DFT results

Formula & Symmetry & Functional & Unit-cell volume (Z = 2) [Å³] & Volume per atom [Å³] \\
\hline
Sc-Co-Al compound Sc$_6$Co$_5$Al$_7$ & P6$_3$/mcm, No. 193 & r²SCAN & 560.2 & 15.56 \\